DFT results

orthorhombic Nb3SiB (Cmcm)
functional: DFT (r2SCAN)
⟨V_Bader⟩(Nb): 14.6 Å3
⟨V_Bader⟩(Si): 18.6 Å3
⟨V_Bader⟩(B): 12.0 Å3

trigonal SrNpIrO6 (P-31c)
functional: r2SCAN+U
⟨V_Bader⟩(Sr): 17.8 Å3
⟨V_Bader⟩(Np): 14.4 Å3
⟨V_Bader⟩(Ir): 12.2 Å3
⟨V_Bader⟩(O): 15.1 Å3

tetragonal LaSeS (I4/mmm)
functional: DFT (r2SCAN)
⟨V_Bader⟩(La): 20.3 Å3
⟨V_Bader⟩(Se): 24.6 Å3
⟨V_Bader⟩(S): 27.7 Å3

cubic Rb2KIrO6 (Fm-3m)
functional: DFT (r2SCAN)
⟨V_Bader⟩(Rb): 25.7 Å3
⟨V_Bader⟩(K): 17.5 Å3
⟨V_Bader⟩(Ir): 9.1 Å3
⟨V_Bader⟩(O): 15.8 Å3

orthorhombic Li2AgNbS4 (Pmn21)
functional: DFT (r2SCAN)
⟨V_Bader⟩(Li): 3.8 Å3
⟨V_Bader⟩(Ag): 22.3 Å3
⟨V_Bader⟩(Nb): 14.5 Å3
⟨V_Bader⟩(S): 33.5 Å3

tetragonal Ti5VMn4 (P4/mmm)
functional: DFT (r2SCAN)
⟨V_Bader⟩(Ti): 11.5 Å3
⟨V_Bader⟩(V): 17.8 Å3
⟨V_Bader⟩(Mn): 18.1 Å3

ZnMoO4 (P2/c)
functional: DFT (r2SCAN)
⟨V_Bader⟩(Zn): 8.7 Å3
⟨V_Bader⟩(Mo): 8.7 Å3
⟨V_Bader⟩(O): 12.0 Å3

C16H14N2O10 (P-1)
functional: r2SCAN+rVV10
⟨V_Bader⟩(C): 8.7 Å3
⟨V_Bader⟩(H): 3.7 Å3
⟨V_Bader⟩(O): 17.3 Å3
⟨V_Bader⟩(N): 14.2 Å3

monoclinic Sr2PdPt2 (C2/c)
functional: DFT (r2SCAN)
⟨V_Bader⟩(Sr): 18.5 Å3
⟨V_Bader⟩(Pd): 24.9 Å3
⟨V_Bader⟩(Pt): 26.9 Å3

monoclinic ordered SrGa0.5Al0.5 (P21/m)
functional: DFT (r2SCAN)
⟨V_Bader⟩(Sr): 24.1 Å3
⟨V_Bader⟩(Ga): 44.4 Å3
⟨V_Bader⟩(Al): 37.5 Å3

YNiAl (P-62m)
functional: DFT (r2SCAN)
⟨V_Bader⟩(Y): 15.4 Å3
⟨V_Bader⟩(Ni): 23.6 Å3
⟨V_Bader⟩(Al): 15.1 Å3

Nb3Mo2Mn (Cmmm)
functional: DFT (r2SCAN)
⟨V_Bader⟩(Nb): 15.5 Å3
⟨V_Bader⟩(Mo): 18.3 Å3
⟨V_Bader⟩(Mn): 15.1 Å3

orthorhombic Ca2Cu5Zn4 (Fmmm)
functional: DFT (r2SCAN)
⟨V_Bader⟩(Ca): 14.1 Å3
⟨V_Bader⟩(Cu): 17.4 Å3
⟨V_Bader⟩(Zn): 17.0 Å3

CsNaGa2I8 (R-3)
functional: r2SCAN+rVV10
⟨V_Bader⟩(Cs): 41.9 Å3
⟨V_Bader⟩(Na): 10.3 Å3
⟨V_Bader⟩(Ga): 15.3 Å3
⟨V_Bader⟩(I): 50.7 Å3

triclinic (NH3OH)C3H2O2N9 (P1)
functional: r2SCAN+rVV10
⟨V_Bader⟩(C): 5.3 Å3
⟨V_Bader⟩(H): 2.3 Å3
⟨V_Bader⟩(O): 14.7 Å3
⟨V_Bader⟩(N): 12.6 Å3

rhombohedral Ba2AmSbO6 (R-3)
functional: DFT (r2SCAN)
⟨V_Bader⟩(Ba): 23.3 Å3
⟨V_Bader⟩(Am): 16.8 Å3
⟨V_Bader⟩(Sb): 8.9 Å3
⟨V_Bader⟩(O): 14.1 Å3

orthorhombic SrIn2Te2Se2 (Cccm)
functional: r2SCAN+rVV10
⟨V_Bader⟩(Sr): 21.1 Å3
⟨V_Bader⟩(In): 20.6 Å3
⟨V_Bader⟩(Te): 43.1 Å3
⟨V_Bader⟩(Se): 37.8 Å3

tetragonal LuMn2Ge2 (I4/mmm)
functional: DFT (r2SCAN)
⟨V_Bader⟩(Lu): 15.5 Å3
⟨V_Bader⟩(Mn): 13.7 Å3
⟨V_Bader⟩(Ge): 21.6 Å3

tetragonal MnSn2 (manganese distannide) (I4/mcm)
functional: DFT (r2SCAN)
⟨V_Bader⟩(Mn): 14.1 Å3
⟨V_Bader⟩(Sn): 24.6 Å3

orthorhombic CrFeIr2 (Pmmm)
functional: DFT (r2SCAN)
⟨V_Bader⟩(Cr): 9.3 Å3
⟨V_Bader⟩(Fe): 9.7 Å3
⟨V_Bader⟩(Ir): 17.2 Å3

MgVBr4 (P2/m)
functional: r2SCAN+U+rVV10
⟨V_Bader⟩(Mg): 5.8 Å3
⟨V_Bader⟩(V): 12.2 Å3
⟨V_Bader⟩(Br): 34.5 Å3

orthorhombic Sr2Pd2Bi3 (Cmcm)
functional: r2SCAN+rVV10
⟨V_Bader⟩(Sr): 20.0 Å3
⟨V_Bader⟩(Pd): 21.9 Å3
⟨V_Bader⟩(Bi): 36.2 Å3

monoclinic C3H8NO5P (P21/c)
functional: r2SCAN+rVV10
⟨V_Bader⟩(C): 7.6 Å3
⟨V_Bader⟩(H): 3.8 Å3
⟨V_Bader⟩(P): 3.4 Å3
⟨V_Bader⟩(O): 17.2 Å3
⟨V_Bader⟩(N): 9.9 Å3

monoclinic HfSbS (C2/m)
functional: DFT (r2SCAN)
⟨V_Bader⟩(Hf): 14.1 Å3
⟨V_Bader⟩(Sb): 31.1 Å3
⟨V_Bader⟩(S): 25.6 Å3

orthorhombic TbRuSi (Pnma)
functional: DFT (r2SCAN)
⟨V_Bader⟩(Tb): 16.2 Å3
⟨V_Bader⟩(Ru): 20.8 Å3
⟨V_Bader⟩(Si): 16.6 Å3

Na2U3Po6 (C2/m)
functional: r2SCAN+rVV10
⟨V_Bader⟩(Na): 10.2 Å3
⟨V_Bader⟩(U): 25.0 Å3
⟨V_Bader⟩(Po): 51.2 Å3

thiospinel CuFeRh4S8
functional: DFT (r2SCAN)
⟨V_Bader⟩(Cu): 14.4 Å3
⟨V_Bader⟩(Fe): 12.9 Å3
⟨V_Bader⟩(Rh): 13.7 Å3
⟨V_Bader⟩(S): 19.6 Å3

orthorhombic Cs2MnSiSe4 (Fddd)
functional: r2SCAN+rVV10
⟨V_Bader⟩(Cs): 40.4 Å3
⟨V_Bader⟩(Mn): 15.0 Å3
⟨V_Bader⟩(Si): 8.3 Å3
⟨V_Bader⟩(Se): 40.7 Å3

tetragonal CaAl2Te4 (P4/nbm)
functional: r2SCAN+rVV10
⟨V_Bader⟩(Ca): 16.1 Å3
⟨V_Bader⟩(Al): 7.9 Å3
⟨V_Bader⟩(Te): 46.1 Å3

orthorhombic ZrAu2Zn8 (Immm)
functional: DFT (r2SCAN)
⟨V_Bader⟩(Zr): 14.4 Å3
⟨V_Bader⟩(Au): 22.3 Å3
⟨V_Bader⟩(Zn): 14.8 Å3

trigonal BaEuCu2Sb2 (P-3m1)
functional: r2SCAN+rVV10
⟨V_Bader⟩(Ba): 28.1 Å3
⟨V_Bader⟩(Eu): 20.5 Å3
⟨V_Bader⟩(Cu): 19.4 Å3
⟨V_Bader⟩(Sb): 35.3 Å3

hexagonal LaSn3 (lanthanum tristannide) (P63/mmc)
functional: DFT (r2SCAN)
⟨V_Bader⟩(La): 24.2 Å3
⟨V_Bader⟩(Sn): 29.4 Å3